Calculated properties

Rh<sub>3</sub>Cr<sub>2</sub> in I4/mmm, No. 139 was studied in PBEsol, where its cell volume V (10 atoms) equals 126.7 Å³.

Within r2SCAN, Cu<sub>6</sub>Pt in R-3m, No. 166 is found to have a unit cell volume (hexagonal axes) of 257.8 Å³, a number of formula units Z of 3 and a volume per atom of 12.28 Å³.

Mo<sub>11</sub>W in Immm, No. 71 was studied in MACE-MPA-0 (machine-learned potential), where its volume of the conventional unit cell equals 376.5 Å³ and its number of formula units Z equals 2.

HfCs<sub>2</sub>I<sub>6</sub> in Fm-3m, No. 225 was studied in r2SCAN, where its conventional cell volume (Z = 4) equals 1642 Å³.

GaSb was studied in r2SCAN+SOC, where its cell volume V equals 231.0 Å³, its number of formula units Z equals 4 and its volume per atom equals 28.87 Å³.

SnGaZn in F-43m, No. 216 was studied in r2SCAN, where its volume of the unit cell equals 257.3 Å³ and its number of formula units Z equals 4.

perovskite-type NbRbO<sub>3</sub> in Amm2, No. 38 was studied in r2SCAN, where its cell volume (Z = 2) equals 137.9 Å³.

AlIn<sub>3</sub>N<sub>4</sub> in R3m, No. 160 was studied in GFN1-xTB (tight binding), where its unit-cell volume (hexagonal axes) equals 386.3 Å³ and its number of atoms in the cell equals 24.

TaZrS<sub>4</sub> in C2/m, No. 12 was studied in r2SCAN+rVV10, where its unit cell volume equals 251.6 Å³, its number of formula units Z equals 2 and its volume per atom equals 20.97 Å³.

Within r2SCAN, TlRb<sub>2</sub>SbO<sub>4</sub> in Imm2, No. 44 is found to have a unit cell volume (Z = 2) of 356.2 Å³.

GaBSb<sub>2</sub> in C2/m, No. 12 was studied in PBE, where its unit cell volume (Z = 2) equals 162.7 Å³ and its volume per atom equals 20.34 Å³.

Cd<sub>4</sub>SnSTe<sub>4</sub> in R3m, No. 160 was studied in rev-vdW-DF2, where its cell volume V (hexagonal axes) equals 817.0 Å³ and its number of atoms in the cell equals 30.

Within SevenNet-0 (machine-learned potential), NbLaSr<sub>2</sub>O<sub>6</sub> in C2/m, No. 12 is found to have a cell volume of 312.1 Å³ and a number of atoms in the cell of 20.

Within r2SCAN+rVV10, InF<sub>3</sub> in Pnma, No. 62 is found to have a conventional cell volume (Z = 4) of 193.4 Å³ and a volume per atom of 12.09 Å³.

VSiW in I4mm, No. 107 was studied in optB86b-vdW, where its unit cell volume (6 atoms) equals 83.06 Å³.

Within r2SCAN, Sc3CoC4 in Immm is found to have a unit cell volume of 176.6 Å³ and a number of formula units Z of 2.

CsCl-type AgLi in Pm-3m, No. 221 was studied in PBEsol, where its unit cell volume (2 atoms) equals 30.31 Å³.

Within r2SCAN, alpha-MoO<sub>3</sub> in Pnma, No. 62 is found to have a unit cell volume (Z = 4) of 208.0 Å³.

B2 OsTi in Pm-3m, No. 221 was studied in MACE-MPA-0 (a learned potential that was trained on PBE), at its own relaxed structure and not DFT's, where its unit cell volume (Z = 1) equals 29.52 Å³.

Within HSE12s, Al<sub>3</sub>Ni<sub>2</sub>La in P6/mmm, No. 191 is found to have a conventional cell volume (6 atoms) of 100.8 Å³.

Within HSE06, CsGeFBr<sub>2</sub> in P2<sub>1</sub>/m, No. 11 is found to have a unit cell volume (10 atoms) of 322.9 Å³.

spinel In<sub>2</sub>ZnO<sub>4</sub> was studied in PBE, where its conventional cell volume (56 atoms) equals 742.2 Å³.

Within r2SCAN, WNb<sub>2</sub>Zr in P4/mmm, No. 123 is found to have a unit cell volume of 74.28 Å³ and a number of formula units Z of 1.

CsCl-type InY was studied in r2SCAN+rVV10, where its volume of the conventional unit cell (2 atoms) equals 52.14 Å³.